GGA-PBEsol gives Pd2PtTe3Se3 (space group #146) a cell volume (hexagonal axes, 27 atoms) of 582.8 Å³. SevenNet-0 (machine-learned potential) predicts that Na2PdClBr3 (space group #38) has a conventional cell volume (14 atoms) of 387.5 Å³ and a volume per atom of 27.68 Å³. r²SCAN gives Mg3Ta2N4 (space group #8) a unit cell volume of 1244 Å³, a number of atoms in the cell of 108 and a volume per atom of 11.52 Å³. r2SCAN+rVV10 predicts that C10H24Br2GeP2 (space group C2/c) has a cell volume V (Z = 4) of 1538 Å³ and a volume per atom of 9.860 Å³. r2SCAN-L predicts that Nb4CuAl (space group #97) has a unit-cell volume (12 atoms) of 201.0 Å³. r²SCAN gives La3Zn3Si2 (space group #63) a unit cell volume of 769.6 Å³ and a number of formula units Z of 4. HSE predicts that SrCa2Zn3 (space group P4/mmm) has a cell volume V (Z = 1) of 162.6 Å³ and a volume per atom of 27.09 Å³. r2SCAN-L predicts that CrB-type VB has a unit cell volume of 72.11 Å³ and a number of atoms in the cell of 8. r2SCANh predicts that crednerite CuMnO2 has a cell volume (8 atoms) of 91.44 Å³ and a volume per atom of 11.43 Å³. r2SCAN+SOC gives HfWGeSi3 (space group #99) a conventional cell volume of 90.06 Å³ and a number of atoms in the cell of 6. rVV10 predicts that C2Cl6Br5SeTa (space group Cmc21) has a unit cell volume (60 atoms) of 1718 Å³. r²SCAN predicts that ScHf2N2 (space group #71) has a volume of the conventional unit cell of 140.4 Å³ and a number of atoms in the cell of 10. PBE+D3 gives In2Ga3As5 (space group C2) a conventional cell volume (20 atoms) of 517.5 Å³. r²SCAN predicts that Ca2MgCu2 (space group #71) has a unit-cell volume of 229.4 Å³ and a number of formula units Z of 2. MACE-MPA-0 (machine-learned potential) predicts that CdZnGeO4 (space group #74) has a unit cell volume (Z = 4) of 339.2 Å³. PET-OMat-S (machine-learned potential) predicts that In4Al3N2Sb5 (space group #160) has a unit-cell volume (hexagonal axes, 42 atoms) of 1151 Å³ and a volume per atom of 27.41 Å³. HSEsol+SOC gives Sr2Ir2InSi (space group #99) a unit cell volume of 142.2 Å³ and a number of formula units Z of 1. r²SCAN predicts that RbCu3F6 (space group #5) has a conventional cell volume of 285.6 Å³ and a number of formula units Z of 2. r2SCAN+rVV10 predicts that Bi2ZnFeTe5 (space group #2) has a unit-cell volume of 2282 Å³ and a number of formula units Z of 8. GGA-PBEsol gives In3GeBi (space group P21/m) a unit-cell volume (10 atoms) of 255.8 Å³. r²SCAN gives PbSnZnSe3 (space group I4mm) a cell volume (Z = 2) of 315.0 Å³ and a volume per atom of 26.25 Å³. r²SCAN predicts that SrZrCo2 (space group #123) has a volume of the conventional unit cell of 78.73 Å³ and a number of formula units Z of 1. GGA-PBEsol gives SrPtO3 (space group P6322) a cell volume V (Z = 2) of 151.7 Å³. AM05 predicts that D022 ZrAl3 has a unit cell volume of 137.8 Å³ and a number of atoms in the cell of 8.